| formula | symmetry | method | unit cell volume (hexagonal axes) [Å³] | number of atoms in the cell | volume per atom [Å³] |
|---|---|---|---|---|---|
| FeIr2Pd | R3m | MACE-MPA-0 (machine-learned potential) | 167.8 | 12 | 13.98 |